CrPd15Zn4 (P4/mmm) was studied in r2SCAN, where its average volume of chromium atoms by Bader partitioning equals 10.6 Å3, its average volume of palladium atoms by Bader partitioning equals 15.7 Å3 and its average volume of zinc atoms by Bader partitioning equals 11.2 Å3. Bi4Zr7 (C2/m) was studied in r2SCAN, where its average volume of zirconium atoms by Bader partitioning equals 19.6 Å3 and its average volume of bismuth atoms by Bader partitioning equals 32.5 Å3. GaHf2Ni9 (P4/mmm) was studied in r2SCAN, where its average volume of hafnium atoms by Bader partitioning equals 11.8 Å3, its average volume of nickel atoms by Bader partitioning equals 12.2 Å3 and its average volume of gallium atoms by Bader partitioning equals 11.1 Å3. Within r2SCAN+rVV10, InPaSe4Tl2 (P2/m) is found to have an average volume of thallium atoms by Bader partitioning of 31.0 Å3, an average volume of indium atoms by Bader partitioning of 22.0 Å3, an average volume of protactinium atoms by Bader partitioning of 21.3 Å3 and an average volume of selenium atoms by Bader partitioning of 31.8 Å3. AsCa3Pt8 (R3m) was studied in r2SCAN, where its average volume of calcium atoms by Bader partitioning equals 12.8 Å3, its average volume of platinum atoms by Bader partitioning equals 21.0 Å3 and its average volume of arsenic atoms by Bader partitioning equals 19.9 Å3. Ge2K3PaTe6 (C2/m) was studied in r2SCAN+rVV10, where its average volume of potassium atoms by Bader partitioning equals 22.5 Å3, its average volume of protactinium atoms by Bader partitioning equals 22.5 Å3, its average volume of germanium atoms by Bader partitioning equals 20.6 Å3 and its average volume of tellurium atoms by Bader partitioning equals 45.9 Å3. Within r2SCAN, Ga6InZn6 (Immm) is found to have an average volume of zinc atoms by Bader partitioning of 14.9 Å3, an average volume of indium atoms by Bader partitioning of 22.2 Å3 and an average volume of gallium atoms by Bader partitioning of 18.3 Å3. Ba2K3O6Pu (C2/m) was studied in r2SCAN+U, where its average volume of potassium atoms by Bader partitioning equals 20.6 Å3, its average volume of barium atoms by Bader partitioning equals 25.0 Å3, its average volume of plutonium atoms by Bader partitioning equals 15.1 Å3 and its average volume of oxygen atoms by Bader partitioning equals 17.2 Å3. ordered RbCaAs0.5P0.5 (P4mm) was studied in r2SCAN+rVV10, where its average volume of rubidium atoms by Bader partitioning equals 32.7 Å3, its average volume of calcium atoms by Bader partitioning equals 15.6 Å3, its average volume of arsenic atoms by Bader partitioning equals 52.9 Å3 and its average volume of phosphorus atoms by Bader partitioning equals 50.6 Å3. Pd2GeSb (P21/c) was studied in r2SCAN, where its average volume of palladium atoms by Bader partitioning equals 17.9 Å3, its average volume of germanium atoms by Bader partitioning equals 16.1 Å3 and its average volume of antimony atoms by Bader partitioning equals 21.9 Å3. Within r2SCAN, AgAs3H2O9 (P-1) is found to have an average volume of silver atoms by Bader partitioning of 20.0 Å3, an average volume of hydrogen atoms by Bader partitioning of 1.5 Å3, an average volume of arsenic atoms by Bader partitioning of 7.1 Å3 and an average volume of oxygen atoms by Bader partitioning of 14.9 Å3. Within r2SCAN, MnS4V2 (C2/m) is found to have an average volume of manganese atoms by Bader partitioning of 11.1 Å3, an average volume of vanadium atoms by Bader partitioning of 9.5 Å3 and an average volume of sulfur atoms by Bader partitioning of 22.8 Å3. Ba6BiBr3Sb2 (C2/m) was studied in r2SCAN+rVV10, where its average volume of barium atoms by Bader partitioning equals 31.4 Å3, its average volume of bismuth atoms by Bader partitioning equals 60.7 Å3, its average volume of antimony atoms by Bader partitioning equals 58.9 Å3 and its average volume of bromine atoms by Bader partitioning equals 44.9 Å3. Within r2SCAN+rVV10, C18H10S2 (P2_1/c) is found to have an average volume of carbon atoms by Bader partitioning of 10.6 Å3, an average volume of hydrogen atoms by Bader partitioning of 6.6 Å3 and an average volume of sulfur atoms by Bader partitioning of 24.9 Å3. Am2O4Ti (I4/mmm) was studied in r2SCAN+U, where its average volume of americium atoms by Bader partitioning equals 19.4 Å3, its average volume of titanium atoms by Bader partitioning equals 6.9 Å3 and its average volume of oxygen atoms by Bader partitioning equals 12.1 Å3. Within r2SCAN, Au4CuSi3Sr2 (P-4m2) is found to have an average volume of strontium atoms by Bader partitioning of 17.8 Å3, an average volume of copper atoms by Bader partitioning of 14.3 Å3, an average volume of gold atoms by Bader partitioning of 24.8 Å3 and an average volume of silicon atoms by Bader partitioning of 16.4 Å3. Within r2SCAN+rVV10, Bi3La6Se2Te (C2/m) is found to have an average volume of lanthanum atoms by Bader partitioning of 24.7 Å3, an average volume of bismuth atoms by Bader partitioning of 45.2 Å3, an average volume of tellurium atoms by Bader partitioning of 42.1 Å3 and an average volume of selenium atoms by Bader partitioning of 35.7 Å3. Within r2SCAN+rVV10, C13H16N2O4 (P-1) is found to have an average volume of carbon atoms by Bader partitioning of 9.2 Å3, an average volume of hydrogen atoms by Bader partitioning of 5.2 Å3, an average volume of oxygen atoms by Bader partitioning of 17.6 Å3 and an average volume of nitrogen atoms by Bader partitioning of 14.5 Å3. BIrRu2Y (P4/mmm) was studied in r2SCAN, where its average volume of yttrium atoms by Bader partitioning equals 12.9 Å3, its average volume of ruthenium atoms by Bader partitioning equals 17.0 Å3, its average volume of iridium atoms by Bader partitioning equals 19.6 Å3 and its average volume of boron atoms by Bader partitioning equals 6.5 Å3. Within r2SCAN+rVV10, Ag2Br6ILi (P1) is found to have an average volume of lithium atoms by Bader partitioning of 3.9 Å3, an average volume of silver atoms by Bader partitioning of 21.6 Å3, an average volume of iodine atoms by Bader partitioning of 30.6 Å3 and an average volume of bromine atoms by Bader partitioning of 34.6 Å3. InRb3Sb2 (Ibam) was studied in r2SCAN+rVV10, where its average volume of rubidium atoms by Bader partitioning equals 33.8 Å3, its average volume of indium atoms by Bader partitioning equals 25.9 Å3 and its average volume of antimony atoms by Bader partitioning equals 60.5 Å3. Within r2SCAN, Ga2NiS4 (C2) is found to have an average volume of nickel atoms by Bader partitioning of 13.0 Å3, an average volume of gallium atoms by Bader partitioning of 12.4 Å3 and an average volume of sulfur atoms by Bader partitioning of 26.4 Å3. AlF4Na (Cmcm) was studied in r2SCAN, where its average volume of sodium atoms by Bader partitioning equals 8.5 Å3, its average volume of aluminum atoms by Bader partitioning equals 3.0 Å3 and its average volume of fluorine atoms by Bader partitioning equals 14.6 Å3. Within r2SCAN, TaTi5 (Cm) is found to have an average volume of titanium atoms by Bader partitioning of 15.6 Å3 and an average volume of tantalum atoms by Bader partitioning of 26.5 Å3.